First-principles data

- Ge₂VSbTe₅ (space group P3m1, no. 156): LDA (remark: another spin order may be lower) total spin moment 2.05 μB per formula unit